Compound	Space group	Case	Functional	Cleavage energy Ecl [J/m^2]
rhombohedral bismuth(III) selenide	R-3m, rhombohedral	nanosheet, 1 layer	PBE+D3(BJ)	0.41
rhombohedral MoSTe	R3m, rhombohedral	nanosheet, 5 layers	PBE+D3(BJ)	0.87
rhombohedral ordered GaTe0.5Se0.5	R3m, rhombohedral	nanosheet, 3 layers	LDA	0.18
monoclinic ordered Sb2Se1.5Te1.5	C2/m, monoclinic	nanosheet, 1 layer	PBE+D3(BJ)	0.43